Simulation summary

Er0.5Ga0.5O0.91N0.39 deposited on 4H-SiC; r²SCAN with hybrid band edges (remark: a learned potential made the glass; 4f levels left out); valence band offset ΔEv (positive if lower in Er0.5Ga0.5O0.91N0.39) 1.129 eV
crystalline Ti3AlN4 on amorphous HfSiO4 with 4.5 O/nm² between them; r²SCAN with HSE06 band edges (remark: a learned potential made the glass; doubtful); φBp 3.576 eV
PbZr on amorphous Al2O3; r²SCAN with HSE06 band edges (remark: a learned potential made the glass; doubtful); φBp 4.27 eV
ZrO2 with a crystalline AuRu overlayer; r²SCAN with HSE06 band edges (remark: a learned potential made the glass; doubtful); φBp 3.164 eV
ZrO2 with a BiLu overlayer; r²SCAN with HSE06 band edges (remark: a learned potential made the glass; doubtful); φBp 4.345 eV
NbPt on amorphous HfO2; r²SCAN with HSE06 band edges (remark: a learned potential made the glass; doubtful); φBp 3.817 eV
SiO2 with an AgNb overlayer; r²SCAN with HSE06 band edges (remark: a learned potential made the glass; doubtful); φBp 5.441 eV
1L-Bi2Te3/Ni (111) interface; r²SCAN+rVV10 with HSE06 band edges (remark: this method failed a lab check: a barrier's change between two contacts, against spectra); φBp 1.32 eV
P4/mmm MnAl(201) on Pm-3m CsPbF3(110); r²SCAN+rVV10 with HSE06 band edges (remark: this method failed a lab check: a barrier's change between two metals on one substrate); φBp 0.70 eV
Lu0.7Hf0.3O1.2N0.3 deposited on GaN; r²SCAN with hybrid band edges (remark: a learned potential made the glass); valence band offset ΔEv (positive if lower in Lu0.7Hf0.3O1.2N0.3) -0.144 eV
ZrO2 with a MgTl overlayer; r²SCAN with HSE06 band edges (remark: a learned potential made the glass; doubtful); φBp 4.309 eV
Al0.9B0.1O1.29N0.14 deposited on GaN; r²SCAN with hybrid band edges (remark: a learned potential made the glass); valence band offset ΔEv (positive if lower in Al0.9B0.1O1.29N0.14) 0.908 eV